[r2SCAN] spinel CdSc2Se4: magnetic moment = 0.00 μB/formula unit
[r2SCAN+U] NiHfBr6 in P-31c: magnetic moment = 0.00 μB/formula unit
[r2SCAN] Cr2N6Y3 in No. 12: magnetic moment = 0.00 μB/formula unit
[r2SCAN] SrBeGe in P63/mmc: magnetic moment = 0.00 μB/formula unit
[r2SCAN+U] AlLi4Mg2Mn2O12Sc3 in No. 3: magnetic moment = 0.00 μB/formula unit
[r2SCAN] CrFe3O6 in No. 146 (remark: other calculations of this phase find no net moment): magnetic moment = 2.0 μB/formula unit
[r2SCAN+rVV10] S5TaTi2 in No. 164 (remark: the magnetic order is undecided): magnetic moment = 0.21 μB/formula unit
[r2SCAN] Co2SbV in No. 225: magnetic moment = 4.0 μB/formula unit